Calculated properties

compound, space group, method, remark, result
TiSn3O5, C2/m, r²SCAN+rVV10, -, magnetic moment 0.00 μB per formula unit
BaPd4PtAs3, Cmcm, r2SCAN, -, total spin moment 0.00 μB per formula unit
Br8K3PuRb3, "R-3m, No. 166", r²SCAN+rVV10, -, net magnetisation 0.00 μB per formula unit
Fe3Co4Pt, Cmmm, r2SCAN, another spin order may be lower, magnetic moment 16.27 μB per formula unit
L12 FePd3, -, r²SCAN0, -, total spin moment per formula unit 4.63 μB
LaGdIr2P2O2, P4mm, r2SCAN, -, magnetic moment 0.00 μB/formula unit
GaO6OsSr2, "Fm-3m, No. 225", r2SCAN, not the ground state, net magnetic moment 3.0 μB/formula unit
InMn2Mo3Se8, "R-3m, No. 166", r2SCAN, the magnetic order is undecided, total magnetic moment 7.0 μB per formula unit
CoCr, "Pm-3m, No. 221", LDA, doubtful; another spin order may be lower, magnetic moment 2.84 μB/formula unit
ClIRb, "P-1, No. 2", PBE, -, magnetic moment per formula unit 0.00 μB
STe7V2W2, "P3m1, No. 156", r²SCAN+D3(BJ), another spin order may be lower, total spin moment 2.04 μB/formula unit
HgTi, "P4/mmm, No. 123", PBEsol+SOC, other calculations of this phase find no net moment, net magnetic moment 0.68 μB/formula unit
BaI6Pb2, "P-62m, No. 189", vdW-DF-cx, -, net moment per formula unit 0.00 μB
CCTO (CaCu3O12Ti4), -, r2SCAN, -, net moment 0.00 μB/formula unit
Al2O9V4, "P321, No. 150", r2SCAN, the magnetic order is undecided, magnetic moment per formula unit 0.00 μB
triclinic CuO4W, -, optB88-vdW, in its own antiferromagnetic order, magnetic moment per formula unit 0.00 μB